Simulation summary

Q: What does MACE-MPA-0 (machine-learned potential) give for IrCo2CuAl4 (space group R-3m)?
A: The lowest optical-branch frequency at the BZ center (negative for an imaginary mode) is 89.18 cm^-1.

Task: estimate the HSE result for Rb2KWS4 (space group I-4).
Answer: calculated E_g (direct) 1.05 eV